monoclinic MgAgInGa (Cm)
functional: r²SCAN
cell volume V: 167.2 Å³
number of atoms in the cell: 8

monoclinic Ca2Ir2Si (C2/c)
functional: PBE
unit cell volume: 411.2 Å³
number of formula units Z: 4
volume per atom: 20.56 Å³

B1 manganous oxide
functional: LAK
cell volume V: 88.80 Å³
number of formula units Z: 4

PdNiInSn (P4mm)
functional: r²SCAN
volume of the unit cell: 70.79 Å³
number of formula units Z: 1

tetragonal zinc(II) fluoride
functional: PBE
cell volume V: 73.83 Å³
number of atoms in the cell: 6

orthorhombic BaIn2 (Imma)
functional: r2SCAN+rVV10
cell volume V (Z = 4): 382.5 Å³
volume per atom: 31.87 Å³

hexagonal Hf6Bi2P (P-62m)
functional: MACE-MPA-0 (machine-learned potential)
volume of the unit cell: 190.7 Å³
number of formula units Z: 1
volume per atom: 21.19 Å³

tetragonal Ba2CoTaO6 (I4/mmm)
functional: r2SCAN+U
volume of the conventional unit cell (20 atoms): 266.4 Å³

orthorhombic MoSnS4 (Cmmm)
functional: PET-OMat-S (machine-learned potential)
cell volume V (Z = 2): 262.0 Å³

orthorhombic NiSbAs (Pmn2_1)
functional: PBEsol
unit cell volume: 109.2 Å³
number of formula units Z: 2

tetragonal strontium nickel molybdate
functional: PBE
remark: not the ground state
volume of the conventional unit cell (Z = 2): 247.9 Å³

antifluorite Mg2Sn (Fm-3m)
functional: r²SCAN
cell volume V (12 atoms): 309.1 Å³

Zn2MoO4(TeO3) (P21)
functional: revPBE
volume of the conventional unit cell: 347.2 Å³
number of atoms in the cell: 22

orthorhombic AuCu4InSn2 (Pmm2)
functional: PET-OMAD-S (machine-learned potential)
unit-cell volume (Z = 1): 141.4 Å³

cubic dilithium oxide (Li2O) (Fm-3m)
functional: r2SCAN+D3(BJ)
unit cell volume (12 atoms): 96.32 Å³

hexagonal CaZnSi (P-6m2)
functional: r²SCAN
volume of the conventional unit cell (Z = 1): 64.05 Å³